Formula  Space group  Theory  B_0 [GPa]
intermetallic DyMg5Bi4  P-3m1  r2SCAN  43